First-principles data

At the r2SCAN meta-GGA level, MoGaGe (P3_212) shows a compression modulus of 175 GPa.
At the r2SCAN meta-GGA level, Y3MnAu5 (R-3) shows a density of states at the Fermi level of 0.54 per eV per atom.
At the r2SCAN + SOC level, Cs3TcN3 (C2/m) shows a spin-orbit-induced spin splitting in the valence band of 0.00 meV, a linear spin-splitting coefficient for holes of 0.00 eV Å, a conduction-band spin splitting of 0.00 meV and a conduction band spin splitting parameter αc of 0.00 eV Å.
At the r2SCAN+rVV10 level, Ga2Se (P-3m1) shows a ρ of 5.94 g/cm³, a formation energy ΔEcp relative to the most competing phases of 212 meV/atom, a cohesive energy of 3.16 eV atom⁻¹ and an electronic density of states at the Fermi level N(EF) of 0.28 per eV per atom. Experimentally, Ga2Se (phase not stated) has a density of 5.02 g/cm³.